formula & theory & result \\
\hline
TaSe$_{3}$(001) grown on monoclinic HfO$_{2}$(10$\bar{1}$) & r2SCAN+rVV10 & minimum interfacial distance 2.13 Å; interface dipole Δ 0.247 eV \\
Fddd TiGe2(111) on Pnma Sr2Ge(100) & r2SCAN+rVV10 & minimum interfacial distance 2.39 Å; interface dipole Δ 2.21 eV \\
Hf(0001) grown on Bi$_{2}$Te$_{3}$(0001) & r2SCAN+rVV10 & minimum interfacial distance 2.78 Å \\
P21/m MoTe2(001) on I41/amd GdVO4(100) & r2SCAN+rVV10 & minimum interfacial distance 3.25 Å; interface dipole Δ -0.31 eV \\
Pbcn Mo2C(101) on P42/nmc HfO2(101) & r2SCAN+rVV10 & minimum interfacial distance 2.09 Å; interface dipole Δ -0.364 eV \\
Al(111) grown on In$_{4}$Sn$_{3}$O$_{12}$(001) & r2SCAN+rVV10 & minimum interfacial distance 1.78 Å; interface dipole Δ -0.68 eV \\
Ag(110) grown on TiCoSb(110) & r2SCAN+rVV10 & minimum interfacial distance 2.56 Å; interface dipole Δ -0.0443 eV \\
ThP(100) grown on TaN(11$\bar{2}$0) [P$\bar{6}$2m] & r2SCAN+rVV10 & minimum interfacial distance 2.51 Å \\
NbAs(001) grown on FeSi$_{2}$(201) & r2SCAN+rVV10 & minimum interfacial distance 2.11 Å; interface dipole Δ -0.571 eV \\
Fm-3m Al(111) on F-43m BAs(110) & r2SCAN+rVV10 & minimum interfacial distance 2.24 Å; interface dipole Δ -0.94 eV \\
Pt(111) grown on Rb$_{2}$Te(111) & r2SCAN+rVV10 & minimum interfacial distance 2.61 Å; interface dipole Δ 4.34 eV \\
Nb$_{3}$Ge(110) grown on Lu$_{2}$WO$_{6}$(001) & r2SCAN+rVV10 & minimum interfacial distance 2.04 Å; interface dipole Δ -0.34 eV \\
I4/mmm MoSi2(001) on Fm-3m Rb2PbCl6(100) & r2SCAN+rVV10 & minimum interfacial distance 2.14 Å; interface dipole Δ -0.48 eV \\
Cu$_{2}$O(110) grown on HfS$_{3}$(001) & r2SCAN+rVV10 & minimum interfacial distance 2.17 Å \\
LaRu$_{2}$(110) grown on Bi$_{2}$S$_{3}$(100) & r2SCAN+rVV10 & minimum interfacial distance 2.28 Å; interface dipole Δ -0.873 eV \\
Im-3m Mo(110) on Pm-3m SrTiO3(110) & r2SCAN+rVV10 & minimum interfacial distance 2.03 Å; interface dipole Δ 0.66 eV \\